First-principles data

formula	space group	functional	result
intermetallic Y₃ZnIn₃	No. 12	r2SCAN meta-GGA	mean atoms-in-molecules (AIM) charge on Y 1.56 e; mean atoms-in-molecules (AIM) charge on Zn -0.67 e; mean atoms-in-molecules (AIM) charge on In -1.34 e
C₁₈H₁₀S₂	No. 14	r²SCAN+rVV10	mean atoms-in-molecules (AIM) charge on C -0.06 e; mean atoms-in-molecules (AIM) charge on H 0.06 e; mean atoms-in-molecules (AIM) charge on S 0.26 e
LiZnNiF₆ (lithium zinc nickel fluoride)	No. 102	r²SCAN+U	mean atoms-in-molecules (AIM) charge on Li 0.92 e; mean atoms-in-molecules (AIM) charge on Zn 1.56 e; mean atoms-in-molecules (AIM) charge on Ni 1.75 e; mean atoms-in-molecules (AIM) charge on F -0.71 e
C₁₆H₁₀CdN₆S₂	No. 2	r²SCAN+rVV10	mean atoms-in-molecules (AIM) charge on Cd 1.28 e; mean atoms-in-molecules (AIM) charge on C 0.19 e; mean atoms-in-molecules (AIM) charge on N -0.94 e; mean atoms-in-molecules (AIM) charge on H 0.10 e; mean atoms-in-molecules (AIM) charge on S 0.14 e
La₆GeN₄	No. 63	r2SCAN meta-GGA	mean atoms-in-molecules (AIM) charge on La 1.52 e; mean atoms-in-molecules (AIM) charge on Ge -1.78 e; mean atoms-in-molecules (AIM) charge on N -1.83 e
ZrRh3Al2	P4/mmm	r2SCAN meta-GGA	mean atoms-in-molecules (AIM) charge on Zr 1.51 e; mean atoms-in-molecules (AIM) charge on Rh -1.85 e; mean atoms-in-molecules (AIM) charge on Al 2.02 e
Ti4MnRh5	P4/mmm	r2SCAN meta-GGA	mean atoms-in-molecules (AIM) charge on Ti 1.48 e; mean atoms-in-molecules (AIM) charge on Mn 0.74 e; mean atoms-in-molecules (AIM) charge on Rh -1.33 e
ScZr2	Cmcm	r2SCAN meta-GGA	mean atoms-in-molecules (AIM) charge on Sc 1.13 e; mean atoms-in-molecules (AIM) charge on Zr -0.56 e
Pb₂CdTeO₆	No. 15	r2SCAN meta-GGA	mean atoms-in-molecules (AIM) charge on Pb 1.42 e; mean atoms-in-molecules (AIM) charge on Cd 1.39 e; mean atoms-in-molecules (AIM) charge on Te 3.39 e; mean atoms-in-molecules (AIM) charge on O -1.27 e
BaCuSb (barium copper antimonide)	No. 187	r²SCAN+rVV10	mean atoms-in-molecules (AIM) charge on Ba 1.29 e; mean atoms-in-molecules (AIM) charge on Cu -0.24 e; mean atoms-in-molecules (AIM) charge on Sb -1.05 e
N₂S₄O₂	No. 2	r²SCAN+rVV10	mean atoms-in-molecules (AIM) charge on N -1.47 e; mean atoms-in-molecules (AIM) charge on S 1.37 e; mean atoms-in-molecules (AIM) charge on O -1.27 e
SnS2	Fd-3m	r2SCAN meta-GGA	mean atoms-in-molecules (AIM) charge on Sn 1.69 e; mean atoms-in-molecules (AIM) charge on S -0.85 e
TlOs(SO₄)₂	No. 12	r2SCAN meta-GGA	mean atoms-in-molecules (AIM) charge on Tl 0.90 e; mean atoms-in-molecules (AIM) charge on Os 1.82 e; mean atoms-in-molecules (AIM) charge on S 4.04 e; mean atoms-in-molecules (AIM) charge on O -1.35 e
intermetallic Y₃In₁₁	No. 71	r2SCAN meta-GGA	mean atoms-in-molecules (AIM) charge on Y 1.52 e; mean atoms-in-molecules (AIM) charge on In -0.41 e
Ra₂PoSe₂	No. 139	r²SCAN+rVV10	mean atoms-in-molecules (AIM) charge on Ra 1.46 e; mean atoms-in-molecules (AIM) charge on Po -0.47 e; mean atoms-in-molecules (AIM) charge on Se -1.23 e
NaAgGa₂S₄ (sodium silver gallium sulfide)	No. 82	r2SCAN meta-GGA	mean atoms-in-molecules (AIM) charge on Na 0.85 e; mean atoms-in-molecules (AIM) charge on Ag 0.44 e; mean atoms-in-molecules (AIM) charge on Ga 1.33 e; mean atoms-in-molecules (AIM) charge on S -0.99 e